Computed values

AgAu5Sb6 [C2/m, #12]; r2SCAN; distance to the convex hull 80 meV/atom; atomization energy per atom 2.92 eV per atom; DOS at the Fermi level 0.47 per eV per atom; Sommerfeld parameter γ from the bare DOS at E_F 13.2 mJ/(mol K²); crystallographic density D_x 10.83 g/cm3; heat of formation with spin-orbit effects included 0.014 eV per atom
Ti2MoPd3Ge3 [Amm2]; PBEsol+DMFT; electronic specific heat coefficient 20.502 mJ/(mol K²)
YSc2ZnO [P4/mmm, #123]; r2SCAN; distance to the convex hull 45 meV/atom; atomization energy per atom 4.75 eV per atom; DOS at the Fermi level 0.42 per eV per atom; Sommerfeld parameter γ from the bare DOS at E_F 5.00 mJ/(mol K²); crystallographic density D_x 4.81 g/cm3
RhPt5 [Cmmm]; r2SCAN; distance to the convex hull 3 meV/atom; atomization energy per atom 5.65 eV per atom; DOS at the Fermi level 1.22 per eV per atom; Sommerfeld parameter γ from the bare DOS at E_F 17.28 mJ/(mol K²); crystallographic density D_x 19.73 g/cm3; heat of formation with spin-orbit effects included -0.012 eV per atom
Sc2CuAl3 [Pmm2, #25]; r2SCAN; distance to the convex hull 51 meV/atom; atomization energy per atom 4.25 eV per atom; DOS at the Fermi level 0.59 per eV per atom; Sommerfeld parameter γ from the bare DOS at E_F 8.40 mJ/(mol K²); crystallographic density D_x 3.68 g/cm3
amorphous 33.3Bi2O3–66.7ZrO2 (mol%); r2SCAN+rVV10 (remark: a learned potential made the glass; the cells have voids); phonon entropy at 300 K 2.87 k_B per atom; vibrational zero-point energy 58.3 meV/atom
ZrSi4 [Cmcm, #63], temperature: melting, phases: both; ab initio molecular dynamics (r2SCAN, at a learned potential's melting point); enthalpy of fusion from ab initio molecular dynamics 116.0 kJ/mol; volume change on melting -4.0 %; density ρ in the molten state at the predicted melting temperature (ab initio MD) 3.74 g/cm3; liquid-phase diffusion constant ⟨D⟩ averaged over all atoms at the computed melting point, from DFT-MD 2.0 10⁻⁵ cm²/s; AIMD density of states at the Fermi level of the liquid at the calculated melting point 0.45 per eV and atom; mean atomic volume of the crystal at the computed melting point from first-principles molecular dynamics 18.84 Å3/atom
Lu6Ni2Sn [Immm, #71]; PBEsol+DMFT at 600 K with a fixed double counting; share of the density of states projected onto magnetic ions at the poorer gap edge in dynamical mean-field theory (0 if there is no gap or a wide band sets it) 0.00 %; electronic heat capacity coefficient by DMFT 18 mJ/(mol K²)
Ba3Fe2TcO9 [P-3m1, #164]; r2SCAN+U; distance to the convex hull 0.0 meV/atom; DOS at the Fermi level 0.29 per eV per atom; Sommerfeld parameter γ from the bare DOS at E_F 10.2 mJ/(mol K²); crystallographic density D_x 6.48 g/cm3
Li3Mn2TiS6 [C2/m, #12]; r2SCAN; distance to the convex hull 23 meV/atom; atomization energy per atom 4.13 eV per atom; DOS at the Fermi level 0.35 per eV per atom; Sommerfeld parameter γ from the bare DOS at E_F 9.7 mJ/(mol K²); crystallographic density D_x 3.11 g/cm3
Eu2NiO4 [I4/mmm]; r2SCAN+U; distance to the convex hull 68 meV/atom; DOS at the Fermi level 0.98 per eV per atom; Sommerfeld parameter γ from the bare DOS at E_F 16.17 mJ/(mol K²); crystallographic density D_x 8.20 g/cm3
CaRh4In8 [I4/mmm, #139]; r2SCAN; distance to the convex hull 57 meV/atom; atomization energy per atom 3.76 eV per atom; DOS at the Fermi level 0.48 per eV per atom; Sommerfeld parameter γ from the bare DOS at E_F 14.7 mJ/(mol K²); crystallographic density D_x 8.86 g/cm3
VGa [Cmcm], on the lattice of TaGa; PBEsol+DMFT; electronic specific heat coefficient 3.532 mJ/(mol K²)
Cu3Au-type Pd3Sn, biaxially strained by -0.75% in the (111) plane; PBEsol+DMFT; electronic specific heat coefficient 1.504 mJ/(mol K²)
GdScO3 [Pnma]; r2SCAN; constant-volume heat capacity at 50 K 16.0 J/(mol K); constant-volume heat capacity at 100 K 40.5 J/(mol K); constant-volume heat capacity at 200 K 80.0 J/(mol K); constant-volume heat capacity at 298 K 99.5 J/(mol K); constant-volume heat capacity at 600 K 117.5 J/(mol K); constant-volume heat capacity at 1000 K 122.0 J/(mol K)
Ca3Ni7B2 [R-3m, #166]; r2SCAN; constant-volume heat capacity at 50 K 47 J/(mol K); constant-volume heat capacity at 100 K 145 J/(mol K); constant-volume heat capacity at 200 K 229 J/(mol K); constant-volume heat capacity at 298 K 262 J/(mol K); constant-volume heat capacity at 600 K 288 J/(mol K); constant-volume heat capacity at 1000 K 295 J/(mol K)
SrCaAu [I4mm]; r2SCAN; distance to the convex hull 67 meV/atom; atomization energy per atom 2.99 eV per atom; DOS at the Fermi level 0.73 per eV per atom; Sommerfeld parameter γ from the bare DOS at E_F 5.19 mJ/(mol K²); crystallographic density D_x 5.53 g/cm3; heat of formation with spin-orbit effects included -0.561 eV per atom
Sc3Co6CdIn2 [C2/m]; PBEsol+DMFT; electronic specific heat coefficient 28.63 mJ/(mol K²)
MgSnBi2 [I-42d]; r2SCAN+rVV10; constant-volume heat capacity at 50 K 49.2 J/(mol K); constant-volume heat capacity at 100 K 75.2 J/(mol K); constant-volume heat capacity at 200 K 91.6 J/(mol K); constant-volume heat capacity at 298 K 96.0 J/(mol K); constant-volume heat capacity at 600 K 98.8 J/(mol K); constant-volume heat capacity at 1000 K 99.6 J/(mol K)
CaNi2In3 [Cmcm, #63]; r2SCAN; distance to the convex hull 79 meV/atom; atomization energy per atom 3.39 eV per atom; DOS at the Fermi level 0.45 per eV per atom; Sommerfeld parameter γ from the bare DOS at E_F 6.36 mJ/(mol K²); crystallographic density D_x 7.06 g/cm3
Sr4RhGa [C2/c, #15]; r2SCAN; distance to the convex hull 92 meV/atom; atomization energy per atom 2.83 eV per atom; DOS at the Fermi level 0.43 per eV per atom; Sommerfeld parameter γ from the bare DOS at E_F 6.06 mJ/(mol K²); crystallographic density D_x 4.16 g/cm3
Ca2Ni4ZnSn3 [P-4m2, #115]; r2SCAN; distance to the convex hull 56 meV/atom; atomization energy per atom 3.76 eV per atom; DOS at the Fermi level 0.59 per eV per atom; Sommerfeld parameter γ from the bare DOS at E_F 13.9 mJ/(mol K²); crystallographic density D_x 6.47 g/cm3; heat of formation with spin-orbit effects included -0.359 eV per atom
Ti3TaN [Pm-3m, #221]; r2SCAN; distance to the convex hull 77 meV/atom; atomization energy per atom 6.16 eV per atom; DOS at the Fermi level 0.52 per eV per atom; Sommerfeld parameter γ from the bare DOS at E_F 6.10 mJ/(mol K²); crystallographic density D_x 7.79 g/cm3; heat of formation with spin-orbit effects included -0.801 eV per atom
amorphous Al53Ti47 oxide; r2SCAN+rVV10 (remark: a learned potential made the glass); phonon entropy at 300 K 1.78 k_B per atom; vibrational zero-point energy 83.3 meV/atom
TiNbB4 [P6/mmm, #191]; r2SCAN; distance to the convex hull 0.0 meV/atom; atomization energy per atom 6.93 eV per atom; DOS at the Fermi level 0.23 per eV per atom; Sommerfeld parameter γ from the bare DOS at E_F 3.30 mJ/(mol K²); crystallographic density D_x 5.75 g/cm3
Fe5Rh6Ge [P2/m, #10]; r2SCAN; distance to the convex hull 5 meV/atom; atomization energy per atom 5.28 eV per atom; DOS at the Fermi level 0.31 per eV per atom; Sommerfeld parameter γ from the bare DOS at E_F 8.9 mJ/(mol K²); crystallographic density D_x 10 g/cm3
olivine-type Ca2SiSe4; r2SCAN+rVV10; constant-volume heat capacity at 50 K 56.7 J/(mol K); constant-volume heat capacity at 100 K 108.5 J/(mol K); constant-volume heat capacity at 200 K 148.4 J/(mol K); constant-volume heat capacity at 298 K 161.0 J/(mol K); constant-volume heat capacity at 600 K 170.8 J/(mol K); constant-volume heat capacity at 1000 K 173.6 J/(mol K)
IrCo5Ag2 [Amm2, #38], uniaxial [001] strain of +0.5%; PBEsol+DMFT; electronic specific heat coefficient 275.36 mJ/(mol K²)
CoPd6Zn [P4/mmm]; r2SCAN; distance to the convex hull 35 meV/atom; atomization energy per atom 4.01 eV per atom; DOS at the Fermi level 0.97 per eV per atom; Sommerfeld parameter γ from the bare DOS at E_F 18.32 mJ/(mol K²); crystallographic density D_x 11.03 g/cm3
V2CoNi6 [Fmmm, #69]; r2SCAN; distance to the convex hull 104 meV/atom; atomization energy per atom 4.76 eV per atom; DOS at the Fermi level 0.75 per eV per atom; Sommerfeld parameter γ from the bare DOS at E_F 15.93 mJ/(mol K²); crystallographic density D_x 8.65 g/cm3
Sr2Pt4Si2As [I-4m2, #119]; r2SCAN; distance to the convex hull 60 meV/atom; atomization energy per atom 5.25 eV per atom; DOS at the Fermi level 0.33 per eV per atom; Sommerfeld parameter γ from the bare DOS at E_F 7.02 mJ/(mol K²); crystallographic density D_x 10.09 g/cm3; heat of formation with spin-orbit effects included -0.937 eV per atom
InZrS2 [P-3m1]; r2SCAN; distance to the convex hull 37 meV/atom; atomization energy per atom 4.81 eV per atom; DOS at the Fermi level 0.42 per eV per atom; Sommerfeld parameter γ from the bare DOS at E_F 3.92 mJ/(mol K²); crystallographic density D_x 4.80 g/cm3